Crystal; Symmetry; Functional; Result
NiAuAgSn2; P3m1; DFT-HSE06; "volume of the conventional unit cell (Z = 1) 96.80 Å³; volume per atom 19.36 Å³"
Ba3Ni2Al2; Pbcm; DFT-r2SCAN; "volume of the conventional unit cell 766.4 Å³; number of formula units Z 4"
YSc2InN4; I-4m2; DFT (LDA); "volume of the conventional unit cell 193.1 Å³; number of atoms in the cell 16"
CuGe2Pb3O6; P4mm; rev-vdW-DF2; volume of the conventional unit cell (12 atoms) 202.8 Å³
InPS2Se2; P1; DFT-PBEsol; "volume of the conventional unit cell 153.6 Å³; number of atoms in the cell 6"
BaCF; C2/m; PET-MAD-S 1.6 (machine-learned potential); "volume of the conventional unit cell (Z = 4) 258.3 Å³; volume per atom 21.52 Å³"
Zr2Zn15Al2; R-3m; DFT-r2SCAN; "volume of the conventional unit cell (hexagonal axes) 849.3 Å³; number of atoms in the cell 57"
TiTaO4; Pmn2_1; DFT-r2SCAN; volume of the conventional unit cell (Z = 2) 135.1 Å³
KCoNiAs2; I-4m2; DFT-r2SCAN; "volume of the conventional unit cell 197.9 Å³; number of formula units Z 2"
Sc3As2Te; P-3m1; DFT-r2SCAN; "volume of the conventional unit cell 133.1 Å³; number of atoms in the cell 6; volume per atom 22.18 Å³"
Pt5As; C2/m; DFT-r2SCAN; "volume of the conventional unit cell (24 atoms) 372.2 Å³; volume per atom 15.51 Å³"
WTiO4; I4_1md; PET-OMAD-S (machine-learned potential); "volume of the conventional unit cell 259.8 Å³; number of atoms in the cell 24; volume per atom 10.83 Å³"
Sn4S5Se3; Cm; MACE-MPA-0 (machine-learned potential); "volume of the conventional unit cell 608.0 Å³; number of formula units Z 2; volume per atom 25.33 Å³"
La6CoIrSn2; C2/m; DFT-r2SCAN; "volume of the conventional unit cell 640.4 Å³; number of atoms in the cell 20"
Ti2AuB2; Cmmm; SOGGA; "volume of the conventional unit cell 114.4 Å³; number of atoms in the cell 10; volume per atom 11.44 Å³"
YInO3; R32; DFT-r2SCAN; "volume of the conventional unit cell (hexagonal axes) 411.2 Å³; number of formula units Z 6"
TiPtCu2; Cmcm; DFT-r2SCAN; "volume of the conventional unit cell 216.8 Å³; number of formula units Z 4"
HfNbMoN3; P312; BEEF-vdW; volume of the conventional unit cell (Z = 2) 132.4 Å³
Al3BPN3; P3m1; DFT-r2SCAN; volume of the conventional unit cell (Z = 1) 87.44 Å³
Hf2TiRh9; P-3m1; DFT-r2SCAN; volume of the conventional unit cell (Z = 1) 176.0 Å³
V2NAs; P63/mmc; DFT-HSE06; volume of the conventional unit cell (Z = 2) 91.47 Å³
TaPtAs2Br2; Pm; DFT (LDA); "volume of the conventional unit cell 129.1 Å³; number of formula units Z 1"
CoRuBe2; Fm-3m; DFT-r2SCAN; "volume of the conventional unit cell 157.8 Å³; number of formula units Z 4; volume per atom 9.860 Å³"
LaGaO3; Imma; DFT-r2SCAN; "volume of the conventional unit cell (Z = 4) 236.6 Å³; volume per atom 11.83 Å³"